According to r2SCAN, Mo2Ni5Ir2 (space group P-1) has a real part of the dielectric function at 633 nm of -1.2 and a dielectric loss factor ε″ at 633 nm wavelength of 39.

According to r2SCAN, NbGa (space group Cmcm) has a real part of the dielectric function at 633 nm of 2.5 and a dielectric loss factor ε″ at 633 nm wavelength of 21.

At the r2SCAN level, Ca2Ir2ZnSn3 (space group Cm) shows a real part of the dielectric function at 633 nm of -0.23 and a dielectric loss factor ε″ at 633 nm wavelength of 12.

At the r2SCAN level, MoAlB4 (space group Immm) shows a real part of the dielectric function at 633 nm of 4.0 and a dielectric loss factor ε″ at 633 nm wavelength of 10.

At the r2SCAN+rVV10 level, RbCuPtSe3 (space group P21/m) shows a real part of the dielectric function at 633 nm of 5.8 and a dielectric loss factor ε″ at 633 nm wavelength of 10.

At the r2SCAN level, LaScPd (space group P4/nmm) shows a real part of the dielectric function at 633 nm of -4.5 and a dielectric loss factor ε″ at 633 nm wavelength of 21.

At the r2SCAN level, CaPd4 (space group Imma) shows a real part of the dielectric function at 633 nm of -4.4 and a dielectric loss factor ε″ at 633 nm wavelength of 18.

According to r2SCAN, TbNi4Si (space group Cmmm) has a real part of the dielectric function at 633 nm of -7.6 and a dielectric loss factor ε″ at 633 nm wavelength of 17.